formula & space group & theory & result \\
\hline
SrPdAuSn2 & P4/nmm & r²SCAN & unscreened Drude plasma frequency ħω_p 5.27 eV; minimum principal-axis bare plasma energy ħω_p,min 4.24 eV; position of the lowest plasmon resonance 11.32 eV; −ε$_1$/ε$_2$ at 633 nm 0.75; opaque-surface solar absorptance α$_{sol}$ 33 %; visible light transmission (VLT) through a 10 nm film 35 % \\
CoNbB$_3$ & #63 & r²SCAN & unscreened Drude plasma frequency ħω_p 3.90 eV; minimum principal-axis bare plasma energy ħω_p,min 3.22 eV; position of the lowest plasmon resonance 23.58 eV; opaque-surface solar absorptance α$_{sol}$ 42 %; visible light transmission (VLT) through a 10 nm film 19 %; hyperbolic spectral bandwidth Δ(ħω) 0.00 eV \\
RuS & #129 & r2SCAN+rVV10 & unscreened Drude plasma frequency ħω_p 3.66 eV; minimum principal-axis bare plasma energy ħω_p,min 1.70 eV; position of the lowest plasmon resonance 21.99 eV; opaque-surface solar absorptance α$_{sol}$ 58 %; visible light transmission (VLT) through a 10 nm film 24 %; hyperbolic spectral bandwidth Δ(ħω) 0.14 eV \\
La2NiSi & R3m & r²SCAN & unscreened Drude plasma frequency ħω_p 0.82 eV; minimum principal-axis bare plasma energy ħω_p,min 0.69 eV; position of the lowest plasmon resonance 12.59 eV; opaque-surface solar absorptance α$_{sol}$ 50 %; visible light transmission (VLT) through a 10 nm film 28 %; hyperbolic spectral bandwidth Δ(ħω) 0.00 eV \\
IrZr$_2$Si & #11 & r²SCAN & unscreened Drude plasma frequency ħω_p 3.82 eV; minimum principal-axis bare plasma energy ħω_p,min 2.83 eV; position of the lowest plasmon resonance 17.03 eV; −ε$_1$/ε$_2$ at 633 nm 0.11; opaque-surface solar absorptance α$_{sol}$ 43 %; visible light transmission (VLT) through a 10 nm film 27 % \\
PtPdRhW & #99 & r²SCAN & unscreened Drude plasma frequency ħω_p 6.96 eV; minimum principal-axis bare plasma energy ħω_p,min 4.30 eV; −ε$_1$/ε$_2$ at 633 nm 0.24; opaque-surface solar absorptance α$_{sol}$ 28 %; visible light transmission (VLT) through a 10 nm film 13 %; hyperbolic spectral bandwidth Δ(ħω) 0.00 eV \\
Ni$_4$HfSc$_2$Si$_4$ & #71 & r²SCAN & unscreened Drude plasma frequency ħω_p 2.85 eV; minimum principal-axis bare plasma energy ħω_p,min 2.29 eV; position of the lowest plasmon resonance 18.11 eV; opaque-surface solar absorptance α$_{sol}$ 48 %; visible light transmission (VLT) through a 10 nm film 24 %; hyperbolic spectral bandwidth Δ(ħω) 0.00 eV \\
Sr2Au3Ga4Sn & P-4m2 & r²SCAN & unscreened Drude plasma frequency ħω_p 5.01 eV; minimum principal-axis bare plasma energy ħω_p,min 3.68 eV; position of the lowest plasmon resonance 12.46 eV; −ε$_1$/ε$_2$ at 633 nm 0.40; opaque-surface solar absorptance α$_{sol}$ 35 %; visible light transmission (VLT) through a 10 nm film 28 % \\
ZnAg$_6$Mg & #187 & r²SCAN & unscreened Drude plasma frequency ħω_p 7.76 eV; minimum principal-axis bare plasma energy ħω_p,min 7.30 eV; position of the lowest plasmon resonance 7.74 eV; −ε$_1$/ε$_2$ at 633 nm 5.2; opaque-surface solar absorptance α$_{sol}$ 11 %; visible light transmission (VLT) through a 10 nm film 44 % \\
Rh$_7$Sc$_4$Si$_6$ & #229 & r²SCAN & unscreened Drude plasma frequency ħω_p 2.94 eV; position of the lowest plasmon resonance 18.68 eV; opaque-surface solar absorptance α$_{sol}$ 50 %; visible light transmission (VLT) through a 10 nm film 20 %; absorptive part ε$_2$ of the interband dielectric function averaged from 800 to 2500 nm 15 \\
GaAuMgY & #216 & r²SCAN & unscreened Drude plasma frequency ħω_p 5.93 eV; position of the lowest plasmon resonance 12.76 eV; −ε$_1$/ε$_2$ at 633 nm 0.04; opaque-surface solar absorptance α$_{sol}$ 36 %; visible light transmission (VLT) through a 10 nm film 20 %; absorptive part ε$_2$ of the interband dielectric function averaged from 800 to 2500 nm 26 \\
BiAg$_5$Mg$_6$ & #71 & r²SCAN & unscreened Drude plasma frequency ħω_p 5.59 eV; minimum principal-axis bare plasma energy ħω_p,min 5.16 eV; position of the lowest plasmon resonance 9.99 eV; −ε$_1$/ε$_2$ at 633 nm 1.1; opaque-surface solar absorptance α$_{sol}$ 22 %; visible light transmission (VLT) through a 10 nm film 22 % \\
Ga$_8$Cu$_4$Yb & #139 & r²SCAN & unscreened Drude plasma frequency ħω_p 5.26 eV; position of the lowest plasmon resonance 14.74 eV; −ε$_1$/ε$_2$ at 633 nm 0.49; opaque-surface solar absorptance α$_{sol}$ 27 %; visible light transmission (VLT) through a 10 nm film 11 %; hyperbolic spectral bandwidth Δ(ħω) 0.00 eV \\
Zn$_5$Ir$_2$La$_5$ & #12 & r²SCAN & unscreened Drude plasma frequency ħω_p 2.70 eV; minimum principal-axis bare plasma energy ħω_p,min 2.47 eV; position of the lowest plasmon resonance 12.03 eV; −ε$_1$/ε$_2$ at 633 nm 0.38; opaque-surface solar absorptance α$_{sol}$ 39 %; visible light transmission (VLT) through a 10 nm film 36 % \\
Th$_4$Si$_2$AsSe & #139 & r2SCAN+rVV10 & unscreened Drude plasma frequency ħω_p 4.30 eV; position of the lowest plasmon resonance 14.37 eV; opaque-surface solar absorptance α$_{sol}$ 54 %; visible light transmission (VLT) through a 10 nm film 38 %; hyperbolic spectral bandwidth Δ(ħω) 0.00 eV; absorptive part ε$_2$ of the interband dielectric function averaged from 800 to 2500 nm 12 \\
HfZrBi & Pnma & r²SCAN & unscreened Drude plasma frequency ħω_p 2.78 eV; minimum principal-axis bare plasma energy ħω_p,min 2.34 eV; position of the lowest plasmon resonance 17.07 eV; opaque-surface solar absorptance α$_{sol}$ 47 %; visible light transmission (VLT) through a 10 nm film 24 %; hyperbolic spectral bandwidth Δ(ħω) 0.00 eV \\
Zn$_2$NbTa & #123 & r²SCAN & unscreened Drude plasma frequency ħω_p 5.65 eV; minimum principal-axis bare plasma energy ħω_p,min 3.58 eV; position of the lowest plasmon resonance 17.02 eV; opaque-surface solar absorptance α$_{sol}$ 42 %; visible light transmission (VLT) through a 10 nm film 26 %; hyperbolic spectral bandwidth Δ(ħω) 0.00 eV \\
Ga$_2$Ca$_3$Si$_2$ & #12 & r²SCAN & unscreened Drude plasma frequency ħω_p 2.99 eV; minimum principal-axis bare plasma energy ħω_p,min 2.05 eV; position of the lowest plasmon resonance 13.18 eV; opaque-surface solar absorptance α$_{sol}$ 55 %; visible light transmission (VLT) through a 10 nm film 35 %; hyperbolic spectral bandwidth Δ(ħω) 0.24 eV \\
RuRh2IrGa4 & R-3m & r²SCAN & unscreened Drude plasma frequency ħω_p 5.22 eV; minimum principal-axis bare plasma energy ħω_p,min 5.06 eV; position of the lowest plasmon resonance 19.82 eV; opaque-surface solar absorptance α$_{sol}$ 47 %; visible light transmission (VLT) through a 10 nm film 26 %; hyperbolic spectral bandwidth Δ(ħω) 0.00 eV \\
Al$_4$PdRh & #12 & r²SCAN & unscreened Drude plasma frequency ħω_p 4.38 eV; minimum principal-axis bare plasma energy ħω_p,min 3.32 eV; position of the lowest plasmon resonance 18.42 eV; opaque-surface solar absorptance α$_{sol}$ 48 %; visible light transmission (VLT) through a 10 nm film 23 %; hyperbolic spectral bandwidth Δ(ħω) 0.00 eV \\
PtZrSi$_3$ & #10 & r²SCAN & unscreened Drude plasma frequency ħω_p 3.23 eV; minimum principal-axis bare plasma energy ħω_p,min 2.31 eV; position of the lowest plasmon resonance 19.39 eV; opaque-surface solar absorptance α$_{sol}$ 44 %; visible light transmission (VLT) through a 10 nm film 21 %; hyperbolic spectral bandwidth Δ(ħω) 0.00 eV \\
ZnCuSc & #189 & r²SCAN & unscreened Drude plasma frequency ħω_p 4.81 eV; minimum principal-axis bare plasma energy ħω_p,min 4.17 eV; position of the lowest plasmon resonance 12.99 eV; opaque-surface solar absorptance α$_{sol}$ 37 %; visible light transmission (VLT) through a 10 nm film 24 %; hyperbolic spectral bandwidth Δ(ħω) 0.00 eV \\
NbTiS$_4$ & #12 & r2SCAN+rVV10 & unscreened Drude plasma frequency ħω_p 3.42 eV; minimum principal-axis bare plasma energy ħω_p,min 1.36 eV; position of the lowest plasmon resonance 21.07 eV; threshold photon energy ħω_ib for interband absorption 0.42 eV; opaque-surface solar absorptance α$_{sol}$ 61 %; visible light transmission (VLT) through a 10 nm film 48 % \\
Y5NiRu4 & P4/mmm & r²SCAN & unscreened Drude plasma frequency ħω_p 5.25 eV; minimum principal-axis bare plasma energy ħω_p,min 5.18 eV; position of the lowest plasmon resonance 11.58 eV; −ε$_1$/ε$_2$ at 633 nm 0.29; opaque-surface solar absorptance α$_{sol}$ 41 %; visible light transmission (VLT) through a 10 nm film 39 % \\